Calculated properties

[r²SCAN+U] lithium titanium oxide (Li₄Ti₉O₂₀) (I4₁/a): formation energy = -3.10 eV per atom
[rSCAN] thallium iridium telluride (TlIrTe₂) (P3̄m1) (remark: doubtful: it includes the strain energy of another functional's geometry): formation energy = -0.30 eV per atom